First-principles data

Mg2MnTa2O8 [C2/c, #15], transition: Néel by HSE06 fit to orders → mean-field Néel temperature T_N from HSE06 energy mapping 25 K, HSE06 Weiss constant from a fit to ordered spin states -30 K, spin-wave bandwidth (HSE06, total-energy mapping) 2 meV, spin-wave velocity (HSE06, total-energy mapping) 0.9 km s⁻¹